Task: estimate the spin-polarised G0W0@r²SCAN (with r²SCAN+U's spin-orbit coupling added) result for TiTcO4 (space group No. 109) (start: r²SCAN).
Answer: exchange splitting of the conduction band edge from G0W0 on top of r2SCAN including spin-orbit coupling 0.00 eV and E(lowest empty d) − E_CBM (G₀W₀/r²SCAN + SOC) 0.00 eV